Simulation summary

GGA-PBE gives Ag8Se3Te5 (space group P1, triclinic) a unit cell volume of 422.1 Å³, a number of formula units Z of 1 and a volume per atom of 26.38 Å³. r2SCAN meta-GGA gives Nb3P4Ta (space group Cm, monoclinic) a cell volume V of 254.3 Å³, a number of formula units Z of 2 and a volume per atom of 15.89 Å³. r2SCAN meta-GGA predicts that Rh3SZr5 (space group P63/mcm, hexagonal) has a unit cell volume of 331.6 Å³ and a number of formula units Z of 2. DFT-LDA gives Cu2HgS4Ti (space group I-42m, tetragonal) a unit cell volume of 304.8 Å³, a number of formula units Z of 2 and a volume per atom of 19.05 Å³. GGA-PBE gives cubic perovskite BaO3Zr a unit cell volume of 75.38 Å³, a number of formula units Z of 1 and a volume per atom of 15.08 Å³. PBE+D3(BJ) gives Zn2SSe (space group P3m1) a conventional cell volume of 84.01 Å³ and a number of formula units Z of 1. r2SCAN meta-GGA predicts that InSnPS6 (space group R3) has a unit cell volume (hexagonal axes) of 563.6 Å³ and a number of formula units Z of 3. PBE+U predicts that Cr3FeLi4O8 (space group P-4m2, tetragonal) has a conventional cell volume (Z = 1) of 143.4 Å³. GGA-PBEsol predicts that Li2AgBi (space group Fm-3m) has a volume of the unit cell of 290.3 Å³, a number of formula units Z of 4 and a volume per atom of 18.15 Å³. r²SCAN+rVV10 predicts that ScTiSb (space group P4/nmm) has a unit cell volume of 124.6 Å³ and a number of formula units Z of 2. r2SCAN meta-GGA predicts that Al2Au2Zr (space group P4/nmm, tetragonal) has a unit cell volume (10 atoms) of 181.4 Å³. GGA-PBEsol predicts that InPt3Rh (space group Cmcm, orthorhombic) has a volume of the conventional unit cell of 309.2 Å³ and a number of atoms in the cell of 20. r2SCAN meta-GGA predicts that B1 BiLa has a cell volume of 295.7 Å³, a number of atoms in the cell of 8 and a volume per atom of 36.96 Å³. GGA-PBEsol predicts that In2NbO6V (space group R-3, rhombohedral) has a volume of the unit cell (hexagonal axes) of 347.2 Å³, a number of atoms in the cell of 30 and a volume per atom of 11.57 Å³. r2SCAN meta-GGA gives SnSe (space group R3m) a unit-cell volume (hexagonal axes, 6 atoms) of 167.2 Å³. PET-OMAD-S (machine-learned potential) gives Cl3P3Sr2Zr2 (space group Amm2, orthorhombic) a conventional cell volume of 475.3 Å³ and a number of formula units Z of 2. PET-MAD-S 1.6 (machine-learned potential) gives Ta2NbSi2C5 (space group P3m1) a cell volume V of 126.0 Å³ and a number of formula units Z of 1. GGA-PBEsol gives PtTiZr (space group P4/nmm, tetragonal) a unit cell volume (Z = 2) of 105.0 Å³ and a volume per atom of 17.50 Å³. PET-OMAD-S (machine-learned potential) gives In2Al5GaN2As6 (space group Cm) a cell volume of 657.3 Å³ and a number of atoms in the cell of 32. HSE12 predicts that GaIn4N5 (space group I-4, tetragonal) has a unit cell volume of 288.9 Å³ and a number of formula units Z of 2. GGA-PBEsol predicts that MoW5 (space group C2/m, monoclinic) has a cell volume V of 187.6 Å³ and a number of atoms in the cell of 12. r2SCAN meta-GGA predicts that BeCl4Zn (space group I-4, tetragonal) has a cell volume of 280.2 Å³ and a number of formula units Z of 2. HSE06 hybrid DFT predicts that TaAl5 (space group Amm2) has a unit cell volume of 195.1 Å³ and a number of atoms in the cell of 12. DFT-LDA predicts that B1 BaTe has a unit cell volume of 324.9 Å³ and a number of atoms in the cell of 8.